Computed values

compound  symmetry  method  result
MgVF6  I4/mmm  CHGNet 0.3.0 (machine-learned potential)  conventional cell volume (16 atoms) 232.0 Å³; volume per atom 14.50 Å³
Co6PdPt3Ni6  Fmm2  EAM (force field)  unit cell volume 752.5 Å³; number of atoms in the cell 64